Simulation summary

[SOGGA] Nb3Ir (space group No. 223): cell volume V = 132.2 Å³, number of formula units Z = 2, volume per atom = 16.53 Å³
[r²SCAN] CuCrTiS4 (space group Imma): volume of the unit cell (Z = 4) = 490.3 Å³
[PET-OMAD-S (machine-learned potential)] Ta2W5 (space group No. 166): unit cell volume (hexagonal axes, 21 atoms) = 339.9 Å³, volume per atom = 16.19 Å³
[BLYP] Na2In3BrCl4 (space group C2/m): unit cell volume (20 atoms) = 634.5 Å³
[r²SCAN+rVV10] ordered Sn0.5Ge0.5PtO4 (space group No. 71): volume of the unit cell = 257.5 Å³, number of atoms in the cell = 24
[r²SCAN] CeCu2Ge2 (space group No. 139): unit-cell volume = 175.6 Å³, number of formula units Z = 2
[r²SCAN] KFeS2 (potassium dithioferrate) (space group No. 12): volume of the conventional unit cell (Z = 4) = 411.2 Å³
[r²SCAN] Si2As2H7 (space group No. 2): volume of the unit cell (22 atoms) = 364.1 Å³, volume per atom = 16.55 Å³
[PET-OMAD-S (machine-learned potential)] In4BSb5 (space group No. 44): unit cell volume = 609.7 Å³, number of formula units Z = 2, volume per atom = 30.48 Å³
[BLYP] CaGa (space group No. 63): volume of the unit cell (Z = 4) = 218.0 Å³
[PET-OMat-S (machine-learned potential)] Li4WO4 (space group No. 87): cell volume V = 193.2 Å³, number of atoms in the cell = 18, volume per atom = 10.73 Å³
[GGA-PBEsol] BaPd2GeAs (space group I4/mmm): unit cell volume = 406.6 Å³, number of atoms in the cell = 20